1. Cs3Sc2PuTe6 (space group C2/m): r2SCAN+rVV10 unit cell volume (24 atoms) 894.0 Å³
2. simple cubic elemental antimony: r2SCAN+rVV10 volume of the conventional unit cell 29.23 Å³, number of atoms in the cell 1, volume per atom 29.23 Å³
3. ScSbSe3 (space group Immm): PBE volume of the conventional unit cell (Z = 4) 511.5 Å³
4. SrCaNI (space group P-6m2): r2SCAN unit cell volume 199.5 Å³, number of atoms in the cell 8, volume per atom 24.93 Å³
5. Ta4SiC3 (space group Pm-3m): PBE unit-cell volume 101.2 Å³, number of formula units Z 1
6. K3DyV2O8 (space group P-3m1): r2SCAN volume of the unit cell 228.1 Å³, number of formula units Z 1
7. AuIrS2 (space group R-3m): HSE06 unit-cell volume (hexagonal axes, Z = 3) 230.8 Å³
8. InGa3Al4N2Sb6 (space group Cm): PBEsol cell volume (32 atoms) 832.3 Å³
9. CuHg2GaSe3S (space group P1): PBEsol unit cell volume 191.8 Å³, number of formula units Z 1
10. monoclinic SiAs (space group C2/m): LDA volume of the conventional unit cell (Z = 12) 512.2 Å³, volume per atom 21.34 Å³
11. Ta3VC3 (space group R3m): r2SCAN+rVV10 unit-cell volume (hexagonal axes) 244.4 Å³, number of formula units Z 3, volume per atom 11.64 Å³
12. In5As2Sb3 (space group Imm2): HISS volume of the unit cell (20 atoms) 632.0 Å³
13. olivine-type lithium nickel phosphate: r2SCAN+U unit cell volume (28 atoms) 274.7 Å³, volume per atom 9.810 Å³
14. Hf3GeO8 (space group P2/m): MACE-MPA-0 (machine-learned potential) volume of the unit cell 143.5 Å³, number of formula units Z 1
15. Co2AlGe2 (space group P2/m): r2SCAN+rVV10 conventional cell volume 130.5 Å³, number of atoms in the cell 10
16. Sb2Se3 (space group Pnma): PBE+D3(BJ) volume of the unit cell (Z = 4) 527.3 Å³